Computed values

Task: estimate the r2SCAN result for O4 Sn1 Zr1 in I4̄m2, no. 119.
Answer: maximum polar LO phonon wavenumber 770 cm⁻¹

Task: estimate the r2SCAN result for CrFe2Ni in I-4m2.
Answer: formation energy 0.08 eV/atom

Q: What does r2SCAN give for Fe1 Ge1 Si30 in P1, no. 1?
A: The B_0 is 96 GPa.

Q: What does r2SCAN give for K2TlAl3F12 in R-3m?
A: The average atomic basin volume of potassium from Bader analysis is 22.8 Å³, the average atomic basin volume of thallium from Bader analysis is 25.4 Å³, the average atomic basin volume of aluminum from Bader analysis is 3.0 Å³ and the average atomic basin volume of fluorine from Bader analysis is 14.7 Å³.

Task: estimate the r2SCAN result for Ba1 O6 Pt1 Te1 in P312, no. 149 (at 600 K).
Answer: median heat-carrier speed in the least thermally conductive direction 1.6 km/s and median relaxation time of heat-carrying phonons along the lowest-κ direction 8.7 ps

Q: What does SevenNet-0 (machine-learned potential) give for delafossite LuAgO2 in R-3m?
A: The frequency of the highest optical mode at Γ in the computed cell is 633.8 cm⁻¹.

Task: estimate the r2SCAN result for a stillwellite-type barium borophosphate(213̄0) slab (O termination above a half-occupied layer of O, BaP (out of Ba₂BP₂O₂), O (out of 3 O), O (out of BO₂), O, a half-occupied layer of O, BaBP (out of Ba₂BP₂O₂), BO₂, O, 3 O, O, BO (out of BO₂) and BaP and, on the other side, O (out of BO₂) termination above BaPO₂ (out of Ba₂BP₂O₂), O, a half-occupied layer of O, BaP, BO (out of BO₂), O, 2 O (out of 3 O), O, BO₂, BaBPO₂ (out of Ba₂BP₂O₂), O, a half-occupied layer of O and BaP).
Answer: average surface energy of the two slab faces 0.63 J m⁻², occupied surface-state energy relative to the VBM 0.55 eV, depth of empty surface states below the conduction band minimum 0.77 eV and tensile surface stress averaged over both faces and all in-plane directions 1.1 N/m

Task: estimate the HSE06 result for a Zn atom occupying a Cd lattice site in Cd1 Hg2 S1 Te2 in Cm, no. 8 (1 in 6) (remark: doubtful: it includes the strain energy of another functional's geometry).
Answer: substitution energy E_sub -0.07 eV

Q: What does HSE06 give for Au1 Cs2 F1 in R3̄m, no. 166?
A: The Debye temperature from elastic constants is 99.32 K.

Q: What does r2SCAN give for La2HfO5 in Pnma?
A: The number of electrons in occupied 5d states per La atom is 1.1, the occupied La 5d band centre relative to the VBM is -1.95 eV, the number of electrons in occupied 4f states per La atom is 0.2, the occupied La 4f band centre relative to the VBM is -0.93 eV, the number of electrons in occupied 5d states per Hf atom is 1.7 and the occupied Hf 5d band centre relative to the VBM is -2.62 eV.

Q: What does r2SCAN give for dimagnesium nickel tetrahydride (Mg₂NiH₄) in C2/c, no. 15 (at 300 K)?
A: The phonon frequency below which 50% of the heat is carried is 70 cm⁻¹ and the phonon frequency below which 90% of the heat is carried is 181 cm⁻¹.

Task: estimate the r2SCAN+U result for Br6 Na1 Np1 Tl2 in P2₁/c, no. 14.
Answer: net magnetic moment μ 0.40 μB/atom

Q: What does r2SCAN+rVV10 give for Br6 Cd1 Li2 Sn1 in R3, no. 146?
A: The occupied Br 4p band centre relative to the VBM is -2.24 eV.

Q: What does r2SCAN+rVV10 give for digallium tritelluride (Ga₂Te₃) in R3̄m, no. 166 (on the lattice of In2Te3)?
A: The lowest optical phonon frequency at Γ (imaginary shown as negative) is -89.91 cm⁻¹.

Task: estimate the r2SCAN result for KBa2AlO4 in Pnma.
Answer: net magnetic moment μ 0.00 μB/atom

Q: What does r2SCAN give for C1 Mo1 Ta1 in C2/m, no. 12?
A: The free-carrier plasma frequency is 4.53 eV, the root mean square (RMS) electron velocity on the Fermi surface is 5.21 ×10⁵ m/s, the resistivity–mean free path product (ρλ) is 13.8 ×10⁻¹⁶ Ω m², the lowest free-carrier plasma energy is 4.09 eV, the maximum plasma frequency is 5.05 eV and the ρλ along the most favorable axis is 11.2 ×10⁻¹⁶ Ω m².

Q: What does r2SCAN+rVV10 give for Rh(110) on top of Bi₄Ge₃O₁₂(110)?
A: The closest atomic contact across the interface is 2.07 Å and the interface dipole potential step ΔV is -0.256 eV.

Task: estimate the PBEsol result for La1 Ni1 Ru1 Si2 in I4̄m2, no. 119.
Answer: near-Fermi-level density of states (DOS, window half-width ≈ 0.2 eV) 0.557 states/eV per atom, G_H 79.72 GPa, aggregate Young's modulus Y (VRH) 199.6 GPa, c11 235.1 GPa, c12 103.7 GPa and c13 97.38 GPa

Q: What does r2SCAN with HSE06 band edges give for a Eu atom occupying a Nd lattice site in neodymium(III) iodate (Nd(IO₃)₃) in P2₁/c, no. 14?
A: The spectral width of the emission at T = 300 K (h⁺ capture, initial q = -1) is 0.43 eV.

Q: What does r2SCAN+rVV10 give for Mo(110) on CdF2(110) (fluorite structure) (remark: this method failed a lab check: a work of adhesion's change between two substrates)?
A: The work of separation (WoS) is 1.79 J m⁻², the effective work of adhesion min(W_sep, 2γ_metal) is 1.79 J m⁻² and the Young–Dupré contact angle is 118 degrees.

Task: estimate the r2SCAN+rVV10 result for Cl8 Ga2 Hg1 Sn1 in R3̄m, no. 166.
Answer: calculated E_gap 2.48 eV

Task: estimate the r2SCAN result for Co1 Ru1 Si2 Y2 in P4̄m2, no. 115.
Answer: optical absorption per unit volume of a small spherical particle in water between 400 and 700 nm 20 μm²/μm³ and optical absorption per unit volume of a small spherical particle in water between 700 and 1350 nm 6.2 μm²/μm³

Task: estimate the r2SCAN result for AcNb3O9 in Pna21.
Answer: net magnetic moment μ 0.00 μB/atom

Q: What does r2SCAN give for Ca5 Ga4 In1 in P4/mmm, no. 123?
A: The C11 is 60.0 GPa, the C12 is 30.2 GPa, the C13 is 32.7 GPa, the C33 is 58.1 GPa, the C44 is 44.5 GPa and the C66 is 44.2 GPa.

Q: What does HSE06 give for interstitial H in SrCa(CO3)2 in Pmc21?
A: The (+/−) transition level above the valence band is 3.46 eV and the (+/−) transition level below the conduction band is 3.33 eV.

Task: estimate the r2SCAN+U and HSE06 result for Cr1 Ga1 O6 W1 in P4₂nm, no. 102.
Answer: maximum polar LO phonon wavenumber 853 cm⁻¹

Q: What does r2SCAN give for Ta2Ni3Si in R-3m?
A: The unsigned on-site spin magnetic moment (Ta, w/ SOC) is 0.43 μ_B, the unsigned on-site spin magnetic moment (Ni, w/ SOC) is 0.56 μ_B and the total spin magnetization with SOC is 2.77 μB per formula unit.

Q: What does LDA give for monoclinic dysprosium(III) oxide?
A: The formation energy is -3.92 eV/atom.
In experiments on Dy2O3 (Ia-3), the formation enthalpy is -1866 kJ/mol, or -3.868 eV/atom (298 K).

Task: estimate the r2SCAN result for a Hf1 N3 Sc2(110) slab in I4/mmm, no. 139.
Answer: surface energy 1.54 J m⁻²

Task: estimate the r2SCAN with HSE06 band edges result for a Mg interstitial in magnesium orthotellurate (Mg₃TeO₆) in R3̄, no. 148 (remark: further charges may be stable).
Answer: spectral width of the emission at T = 300 K (h⁺ capture, initial q = +1) 0.81 eV

Task: estimate the WC result for a neutral Cl interstitial in Na2ScTlCl6 in R3 (40-atom cell).
Answer: net spin magnetic moment per cell 0.999 μ_B and max. atomic spin moment m_s 0.209 μ_B

Q: What does r2SCAN give for Cr1 Ta4 in I4/m, no. 87?
A: The wavelength at the reflectance minimum is 550 nm and the R at the reflectance dip is 51 %.